Computed values

Zr2TiN in Immm
functional: r²SCAN
r2SCAN square-wire resistivity ρ (w = 8 nm, T = 300 K): 29.4 micro-ohm cm

HfNb5Mo6 in P-3m1
functional: r²SCAN
r2SCAN square-wire resistivity ρ (w = 8 nm, T = 300 K): 16.3 micro-ohm cm